DFT results

BiLaGeO₅ (Cc) by HSE06 with spin-orbit coupling => share of the conduction edge's spins on one axis in HSE06 64 %, spin splitting at the conduction edge in HSE06 64 meV, band gap with spin-orbit coupling in HSE06 3.22 eV, share of the valence edge's spins on one axis in HSE06 57 %, spin splitting at the valence edge in HSE06 10 meV, Rashba coefficient of the conduction edge in HSE06 0.80 eV Å
CdPb₆TeO₁₀ (C222₁) by HSE06 with spin-orbit coupling => share of the conduction edge's spins on one axis in HSE06 62 %, spin splitting at the conduction edge in HSE06 17 meV, band gap with spin-orbit coupling in HSE06 2.93 eV, share of the valence edge's spins on one axis in HSE06 95 %, spin splitting at the valence edge in HSE06 9 meV, Rashba coefficient of the conduction edge in HSE06 0.39 eV Å
GaH2Br5 (P1) by HSE06 with spin-orbit coupling => share of the conduction edge's spins on one axis in HSE06 95 %, spin splitting at the conduction edge in HSE06 0.000 meV, band gap with spin-orbit coupling in HSE06 4.61 eV, share of the valence edge's spins on one axis in HSE06 74 %, spin splitting at the valence edge in HSE06 3 meV, Rashba coefficient of the conduction edge in HSE06 0.06 eV Å
ZrPo₃Cl₆ (P2) by HSE06 with spin-orbit coupling => share of the conduction edge's spins on one axis in HSE06 99 %, spin splitting at the conduction edge in HSE06 227 meV, band gap with spin-orbit coupling in HSE06 1.02 eV, share of the valence edge's spins on one axis in HSE06 99 %, spin splitting at the valence edge in HSE06 373 meV, linear coefficient of the conduction edge's spin splitting in HSE06 1.45 eV Å